Computed values

At the HSE06, of the electrons alone, at long wavelengths level, Zr₃TiO₈ (space group Ia3̄, no. 206) shows a refractive index anisotropy (Δn) of 0.000 and a refraction index of 2.275.

At the HSE06, of the electrons alone, at long wavelengths level, lanthanum lutetium oxide (space group Pnma, no. 62) shows a refractive index anisotropy (Δn) of 0.051 and a refraction index of 2.016.

At the r2SCAN, of the electrons alone, at long wavelengths level, schafarzikite-type zinc antimonite shows a refractive index anisotropy (Δn) of 0.070 and a refraction index of 2.122.

At the r2SCANh, of the electrons alone, at long wavelengths level, Er₂Be₂GeO₇ (space group P4̄2₁m, no. 113) shows a refractive index anisotropy (Δn) of 0.036 and a refraction index of 1.846.

At the r2SCAN, of the electrons alone, at long wavelengths level, BeGaAsTe (space group P3m1, no. 156) shows a refractive index anisotropy (Δn) of 0.017 and a refraction index of 2.999.

According to r2SCAN, of the electrons alone, at long wavelengths, ZnIn3AsSe4 (space group R3m) has a refractive index anisotropy (Δn) of 0.016 and a refraction index of 2.608.

At the r2SCANh, of the electrons alone, at long wavelengths level, Ba2ZnTeO6 (space group C2/m) shows a refractive index anisotropy (Δn) of 0.014 and a refraction index of 1.942.

At the HSE06, of the electrons alone, at long wavelengths level, AgCuTh₂N₂S₂ (space group P4̄m2, no. 115) shows a refractive index anisotropy (Δn) of 0.112 and a refraction index of 2.754.